Compound, Symmetry, Case, Functional, Result
CoBr3, C2/m, on the lattice of IrBr3, r²SCAN+rVV10, minimum optical phonon frequency ω_min at the Γ point (imaginary modes negative) 77.80 cm^-1
MgNbPt2, P4/mmm, -, HSEsol, minimum optical phonon frequency ω_min at the Γ point (imaginary modes negative) 93.45 cm^-1
SrMgZn, P4/nmm, -, r2SCAN, minimum optical phonon frequency ω_min at the Γ point (imaginary modes negative) 82.13 cm^-1
monoclinic VNi2Ga, P2_1/m, -, SevenNet-l3i5 (machine-learned potential), minimum optical phonon frequency ω_min at the Γ point (imaginary modes negative) 104.5 cm^-1
rhombohedral In2Ga5Sb7, R3m, -, r2SCAN, minimum optical phonon frequency ω_min at the Γ point (imaginary modes negative) 24.27 cm^-1
trigonal In2GaAsSb2, P3m1, -, r2SCAN, minimum optical phonon frequency ω_min at the Γ point (imaginary modes negative) 25.57 cm^-1
tetragonal Hf3ZrGe4Sb4, I4mm, pressure: 4 GPa, PBEsol, minimum optical phonon frequency ω_min at the Γ point (imaginary modes negative) 92.12 cm^-1
tetragonal ScPtRhZn, I-4m2, -, MACE-MPA-0 (machine-learned potential), minimum optical phonon frequency ω_min at the Γ point (imaginary modes negative) 129.3 cm^-1
tetragonal ordered Ta0.125Nb0.875, P4/mmm, -, r2SCAN, minimum optical phonon frequency ω_min at the Γ point (imaginary modes negative) 97.94 cm^-1
tetragonal ScAu2NiB, P4/mmm, -, SevenNet-0 (machine-learned potential), minimum optical phonon frequency ω_min at the Γ point (imaginary modes negative) -247.0 cm^-1
MgZn2In2Se6, P1, +2% biaxial strain in the (100) plane, MACE-MPA-0 (machine-learned potential), minimum optical phonon frequency ω_min at the Γ point (imaginary modes negative) 42.13 cm^-1
monoclinic CsKP2O4, C2, -, PBEsol, minimum optical phonon frequency ω_min at the Γ point (imaginary modes negative) -112.0 cm^-1; average ε_∞ 3.207; long-wavelength refractive index n_∞ averaged over polarisation directions 1.791